First-principles data

According to r²SCAN, SrGeSi4 (space group P-3m1) has a unit cell volume of 268.1 Å³ and a number of atoms in the cell of 12. According to HSE06, Ba2FeRuO6 (space group Fm-3m, #225) has a unit cell volume of 512.4 Å³ and a number of atoms in the cell of 40. At the PBE+D3(BJ) level, NbReS3Se (space group P3m1) shows a conventional cell volume (6 atoms) of 110.7 Å³. According to SevenNet-l3i5 (machine-learned potential), Mo2Co5NiAl4 (space group I4/mmm, #139) has a unit cell volume of 298.8 Å³ and a number of atoms in the cell of 24. According to r2SCANh, TiS3 (space group P21/m) has a cell volume of 153.6 Å³ and a number of atoms in the cell of 8. At the r²SCAN level, TaCu3Po4 (space group P3m1) shows a volume of the unit cell of 209.8 Å³, a number of formula units Z of 1 and a volume per atom of 26.22 Å³. At the r²SCAN level, GdNiGe (space group Pnma, #62) shows a unit cell volume (12 atoms) of 216.0 Å³. According to PET-OMat-S (machine-learned potential), FeCo2Pd (space group P4/mmm, #123) has a unit-cell volume (4 atoms) of 49.36 Å³ and a volume per atom of 12.34 Å³. According to r²SCAN, Mg4IrPt3 (space group P4/mmm, #123) has a volume of the unit cell of 121.1 Å³ and a number of formula units Z of 1. At the PET-OMat-S (machine-learned potential) level, CdFeC2O6 (space group R-3) shows a unit cell volume (hexagonal axes, 30 atoms) of 332.8 Å³ and a volume per atom of 11.09 Å³. At the r²SCAN level, LiMnSb (space group P4/nmm, #129) shows a cell volume (Z = 2) of 135.3 Å³ and a volume per atom of 22.55 Å³. At the HSE06 level, PbCd5Se6 (space group R3) shows a unit cell volume (hexagonal axes, Z = 3) of 1100 Å³ and a volume per atom of 30.56 Å³.